When V<sub>4</sub>CoZn (space group P4/mmm) is calculated with DFT (r2SCAN), the conventional cell volume (Z = 1) is 76.52 Å³ and the volume per atom is 12.75 Å³. We ran DFT (r2SCAN) on skutterudite iron triantimonide and found that its unit cell volume is 778.6 Å³ and its number of formula units Z is 8. We ran TPSS on AlSb (aluminum antimonide) (space group F-43m) and found that its unit cell volume (8 atoms) is 239.3 Å³. We ran DFT (PBEsol) on CuPtBiS<sub>3</sub> (space group P2<sub>1</sub>2<sub>1</sub>2<sub>1</sub>) and found that its volume of the unit cell (Z = 4) is 470.1 Å³ and its volume per atom is 19.59 Å³. When Zr<sub>6</sub>PtGa<sub>2</sub> (space group P-62m) is calculated with DFT (PBEsol), the unit cell volume is 180.3 Å³ and the number of atoms in the cell is 9. When CaCu<sub>2</sub>Zn<sub>2</sub>B (space group P4/mmm) is calculated with DFT (PBEsol), the cell volume V (Z = 1) is 88.16 Å³ and the volume per atom is 14.69 Å³. We ran r²SCAN+rVV10 on Zn<sub>3</sub>AsP (space group Pmm2) and found that its volume of the unit cell is 93.40 Å³ and its number of atoms in the cell is 5. We ran DFT (PBE) on TiAlN (space group P31m) and found that its unit-cell volume is 105.8 Å³ and its number of atoms in the cell is 9. When Cd<sub>2</sub>AuZn<sub>3</sub> (space group R-3m) is calculated with DFT (r2SCAN), the conventional cell volume (hexagonal axes, Z = 3) is 307.5 Å³. When Ti<sub>2</sub>Co<sub>2</sub>IrPtZn<sub>2</sub> (space group P-4m2) is calculated with DFT (r2SCAN), the cell volume V (8 atoms) is 108.1 Å³. When Ca<sub>2</sub>Pd<sub>6</sub>Sb (space group C2/m) is calculated with PET-MAD-S 1.6 (machine-learned potential), the conventional cell volume (Z = 2) is 344.4 Å³. We ran r²SCAN+rVV10 on Ba<sub>4</sub>Pt<sub>2</sub>Se (space group R-3m) and found that its unit cell volume (hexagonal axes, 21 atoms) is 807.5 Å³ and its volume per atom is 38.45 Å³.